## YFe₅Sn (space group P4/nmm)
r2SCAN results
density: 7.10 g/cm³
energy above competing phases: 112 meV/atom
cohesive energy: 4.52 eV/atom
states at Fermi level: 0.79 per eV per atom